DFT results

r2SCAN gives Ba₂YB₂O₆Cl in P2₁/m (at 300 K) a 50% quantile of the κ_L-weighted phonon frequency distribution of 43 cm^-1 and a 90% quantile of the κ_L-weighted phonon frequency distribution of 216 cm^-1.
LDA gives Mn₂ScSi₂ in I4/mmm a density of electronic states g(E) within roughly 0.4 eV on either side of the Fermi level of 0.756 states/eV per atom, a spin polarization P close to the Fermi level of 17.15 % and a largest local magnetic moment (spin contribution) of 1.734 μB.
r2SCAN gives InCuSeS in Cc a centroid of the Cu-projected phonon DOS of 111 cm^-1, a centroid of the In-projected phonon DOS of 122 cm^-1, a centroid of the Se-projected phonon DOS of 155 cm^-1 and a centroid of the S-projected phonon DOS of 262 cm^-1.
r2SCAN predicts that Au₈Cu₃ in C2/m has a DOS at the Fermi level (SOC included) of 0.30 per eV per atom.
r2SCAN gives GaRu₂Sc in P4/mmm a DOS at E_F of 0.86 per eV per atom.
LDA predicts that Al₉Sc₂Zr in P3̄m1 has an E_form of -0.51 eV/atom.
r2SCAN predicts that Al₂InGe₂ in P3̄m1 has a bulk modulus K of 55 GPa.
r2SCAN predicts that Pt₆HfY in P4/mmm has a G-modulus of 91.9 GPa, a Young's modulus of 241 GPa, a Poisson's ratio (μ) of 0.31, a D_calc of 18 g/cc, a B of 214 GPa and an A^U of 0.36.
r2SCAN predicts that Ir₄Er₅Si₁₀ in P4/mbm has a plasma frequency ω_p of 2.91 eV, a √⟨v_F²⟩ of 4.03 ×10⁵ m/s, a product of resistivity and mean free path of 25.1 ×10⁻¹⁶ Ω m², an ω_p,min of 1.98 eV, an ω_p,max of 4.18 eV and a figure of merit ρλ along the optimal transport axis of 13.0 ×10⁻¹⁶ Ω m².
r2SCAN shifted to the HSE06 gap predicts that Cs4CuGe2O7 in P-1 has a refractive index at 589 nm in a direction 32° from the b axis of 1.64, a principal refractive index at 589 nm (24° from a) of 1.65 and a refractive index at 46° from [001] at a wavelength of 589 nm of 1.71.
MACE-MPA-0 (machine-learned potential) gives ZrCdK₂O₄ in I4̄ (remark: doubtful: it relaxed to a cell whose proportions differ from the given one's by over 8%) a frequency of the lowest Γ-point optical mode (negative values denote imaginary frequencies) of 75.60 cm^-1.
MS-B86bl predicts that LuSbBr₆ in C2 has a directionally averaged hole effective mass (harmonic mean) of 2.205 m_0.